First-principles data

r²SCAN gives RbScS2 (space group R-3m) an electron band mass of 0.72 m_0.

r²SCAN+rVV10 gives C17H18O2 (space group P21) an electron band mass of 8.60 m_0.

r²SCAN+rVV10 predicts that Ce2ScI6 (space group C2/m) has an electron band mass of 1.90 m_0.

r²SCAN gives La4SiO8 (space group Pnma) an electron band mass of 5.30 m_0.

r²SCAN+U gives CaCrP2O7 (space group P-1) an electron band mass of 29.00 m_0.

r²SCAN+rVV10 predicts that ZnTa4Te4Se4 (space group F-43m) has an electron band mass of 1.60 m_0.

MS2 gives ZrAuGa (space group F-43m) an electron band mass of 0.37 m_0.

r²SCAN gives K2SiO2(NH2)2 (space group P21/c) an electron band mass of 0.49 m_0.

GGA-PBEsol gives Li6AsSb (space group P-6m2) an electron band mass of 0.28 m_0.

r²SCAN+D3(BJ) gives C8H6O4S2W (space group P-1) (at 3 GPa) (remark: doubtful: the cell isn't fully relaxed) an electron band mass of 3.32 m_0.

r²SCAN+rVV10 gives C4H5CdN3O6 (space group P2_1/c) an electron band mass of 14.00 m_0.

r²SCAN+rVV10 predicts that K2DyBiS4 (space group P2/m) has an electron band mass of 0.47 m_0.

GGA-PBEsol predicts that K2AgF3 (space group P-3m1) has an electron band mass of 0.67 m_0.

r²SCAN gives KNa2HfF8 (space group P2/m) an electron band mass of 30.00 m_0.

r²SCAN+rVV10 predicts that CsAgSe (space group Cmcm) has an electron band mass of 0.52 m_0.

r²SCAN+rVV10 predicts that Na2TlAgBr6 (space group R3) has an electron band mass of 0.50 m_0.